Simulation summary

formula & symmetry & case & functional & remark & result \\
\hline
Ta2O3(TeO3)2 & P21/c & Ta on Te's site, site 4e at 0.46 0.06 0.83 & r2SCAN with HSE06 band edges & - & (+1/0) defect level above the top of the valence band 3.14 eV; donor ionization energy (+1/0) 1.53 eV; (-2/-3) defect level above the top of the valence band 3.93 eV; (-2/-3) defect level below the bottom of the conduction band 0.74 eV \\
ThIr & Cmcm & - & DFT (r2SCAN) & - & resistivity–mean free path product along the worst axis 14.3 ×10⁻¹⁶ Ω m² \\
Mg4HfZn5 & P4/mmm & - & DFT (r2SCAN) & - & volume-specific absorption cross-section σ_abs/V of a small sphere in H₂O (400–700 nm) 11 μm²/μm³; volume-specific absorption cross-section σ_abs/V of a small sphere in H₂O (700–1350 nm) 2.2 μm²/μm³ \\
CrAgNi2 & F222 & - & SOGGA11 & doubtful: it includes the strain energy of another functional's geometry & E_form 0.31 eV per atom \\
HfNiGa & No. 189 & - & DFT (r2SCAN) & has imaginary modes; without LO-TO splitting & highest optical phonon frequency at Γ 245 1/cm \\
Ca4ZrTi3Si4O20 (01-1) surface & No. 2 & terminated by O over O and Ca2Si2O2 & DFT (r2SCAN) & - & energy of occupied surface states above the valence band maximum 0.96 eV; tensile surface stress τ averaged over in-plane directions 1.9 N/m \\
Zn3InAlN4 & No. 33 & - & DFT (r2SCAN) & - & E_form -0.37 eV per atom \\
SnTe3 & P4/nmm & - & DFT (LDA) & doubtful: it includes the strain energy of another functional's geometry & E_form -0.11 eV per atom \\
ThCr2Si2-type TbIr2Si2 & - & - & DFT (r2SCAN) & - & a-axis resistivity at 300 K 26 μΩ·cm; electrical resistivity along the c axis at 300 K 12 μΩ·cm \\
CaFe2O4-type CaCo2O4 & - & - & Boltzmann equation in the hybrid HSE06 & - & ratio of coherences' conductivity κC to total lattice thermal conductivity at 300 K (Boltzmann equation, HSE06) 2.00 %; highest-to-lowest directional ratio of lattice thermal conductivity κl at 300 K obtained by solving the BTE with HSE06 2.85; lattice thermal conductivity along the least conductive direction at 300 K (BTE, HSE06) 18.30 W/(m·K); HSE06-BTE average phonon linewidth normalized by frequency at 300 K 0.60 %; average lattice thermal conductivity at 300 K from the Boltzmann transport equation (HSE06) 29.89 W/(m·K); average lattice thermal conductivity at 300 K for a grain size of 20 nm (HSE06) 9.63 W/(m·K) \\
Zn2MnWO6 & P21/c & - & hybrid DFT (HSE06) & - & calculated minimum vertical gap between the valence and conduction bands 2.66 eV; calculated band-gap energy (incl. SOC) 2.52 eV \\
Sr2CaS3 & P-3m1 & - & r2SCAN+rVV10 & - & zz component of the Sr electric-field-gradient tensor in its principal axis system -0.72 ×10²¹ V/m²; electric field gradient asymmetry η at the strontium nucleus 0.00; magnitude of the Sr quadrupole coupling constant 5.32 MHz; position of the highest-frequency peak in the strontium NQR spectrum 0.886 MHz; zz component of the Ca electric-field-gradient tensor in its principal axis system 0.50 ×10²¹ V/m²; electric field gradient asymmetry η at the calcium nucleus 0.00 \\
AgTi2S4 & No. 227 & - & r2SCAN + SOC & - & mL(Ti) with spins along the a direction -0.007 μ_B \\
BiAsO3 & No. 11 & - & r2SCAN+rVV10 & - & me* (DOS) 0.74 m_0; effective density of states in the conduction band at 300 K 1.6e+19 cm⁻³; splitting between the lowest and second-lowest conduction bands 1.22 eV; effective hole mass 1.8 m_0; valence band DOS mass 2.4 m_0; Nv at 300 K 9.3e+19 cm⁻³ \\
NiPdSn & No. 11 & - & DFT (r2SCAN) & - & zz component of the Ni electric-field-gradient tensor in its principal axis system 0.81 ×10²¹ V/m²; electric field gradient asymmetry η at the nickel nucleus 0.60; magnitude of the Ni quadrupole coupling constant 3.16 MHz; position of the highest-frequency peak in the nickel NQR spectrum 1.67 MHz; zz component of the Pd electric-field-gradient tensor in its principal axis system -6.76 ×10²¹ V/m²; electric field gradient asymmetry η at the palladium nucleus 0.36 \\
Nb2Co2Ir & No. 127 & - & DFT (r2SCAN) & - & magnitude of the Co quadrupole coupling constant 32.4 MHz; position of the highest-frequency peak in the cobalt NQR spectrum 6.94 MHz \\
KTiPtAuSb2 & No. 160 & - & DFT (r2SCAN) & - & E_form -0.58 eV per atom \\
CuSeS & No. 198 & - & DFT (r2SCAN) & - & CIELAB lightness 55; a* -10; b* value -19; C*ab 22 \\
Si7C & Pm & on the lattice of Ge7C & DFT-PBEsol & - & lowest ω_opt(Γ) (< 0 if imaginary) 113.8 1/cm \\
Sc2RuIr & No. 123 & - & hybrid DFT (HSE06) & - & E_form -1.00 eV per atom \\
CsAg3Se2 & C2/m & (100) surface, 15.2 Å film & DFT-PBEsol & - & E_vac − E_VBM 3.76 eV \\
MgCoNi14 & No. 38 & - & DFT (r2SCAN) & - & zz component of the Mg electric-field-gradient tensor in its principal axis system 0.09 ×10²¹ V/m²; electric field gradient asymmetry η at the magnesium nucleus 0.33; magnitude of the Mg quadrupole coupling constant 0.454 MHz; position of the highest-frequency peak in the magnesium NQR spectrum 0.133 MHz; zz component of the Co electric-field-gradient tensor in its principal axis system -3.27 ×10²¹ V/m²; electric field gradient asymmetry η at the cobalt nucleus 0.41 \\
In2TeSe2 & No. 12 & - & r2SCAN+rVV10 & - & E_exf per unit area 16.6 meV/Å^2; energy of exfoliation 47 meV/atom; single-layer ionization energy (IE) 5.57 eV \\
garnet-type Sr3Cr2Ge3O12 & - & temperature: 300 K & r2SCAN+U & - & phonon frequency at 50% of cumulative κ_lat (grain size 100 nm) 79 1/cm; phonon frequency at 90% of cumulative κ_lat (grain size 100 nm) 195 1/cm \\
Cd2Os(CN)6 & P-31m & - & r2SCAN + SOC & - & valence-band ΔSO 0.39 eV; valence-band spin splitting 0.00 meV; valence-band spin-splitting constant 0.00 eV Å; conduction band spin-splitting energy 0.00 meV; CB spin-splitting coefficient α 0.00 eV Å \\
ZnNi2IrO6 & R3 & at 300 K & r2SCAN+U & - & phonon frequency at 50% of cumulative κ_lat (grain size 100 nm) 77 1/cm; phonon frequency at 90% of cumulative κ_lat (grain size 100 nm) 160 1/cm \\
SrNi2(PO4)2 & No. 2 & - & r2SCAN+U & - & maximum spin moment within an atomic sphere 1.71 μ_B \\
SrRuPb2O6 & No. 14 & - & DFT (r2SCAN) & - & mean density of states in a window of roughly ±0.4 eV centred on EF 0.202 states/eV per atom; spin polarization near EF 74.56 %; largest single-site spin moment (m_max) 1.620 μ_B \\
Cu2NiGaS4 & No. 121 & - & DFT (r2SCAN) & - & zz component of the Cu electric-field-gradient tensor in its principal axis system 0.87 ×10²¹ V/m²; electric field gradient asymmetry η at the copper nucleus 0.67; magnitude of the Cu quadrupole coupling constant 4.65 MHz; position of the highest-frequency peak in the copper NQR spectrum 2.49 MHz; zz component of the Ni electric-field-gradient tensor in its principal axis system 4.64 ×10²¹ V/m²; electric field gradient asymmetry η at the nickel nucleus 0.66 \\
Rb2Pb2(CO3)3 & I213 & - & DFT (r2SCAN) & - & minimum C–O interatomic distance 1.29 angstrom; minimum Pb–O interatomic distance 2.56 angstrom; minimum Rb–O interatomic distance 2.89 angstrom \\
MnGa2TeSe3 & P1 & at 600 K & r2SCAN+rVV10 & - & phonon thermal conductivity along the a axis 2.2 W/(m·K); b-axis lattice thermal conductivity 2.3 W/(m·K); lattice thermal conductivity κl in the c direction 3.0 W/(m·K) \\
PbZnO2(OH)2 & No. 14 & - & r2SCAN+rVV10 & - & E_form -1.23 eV per atom \\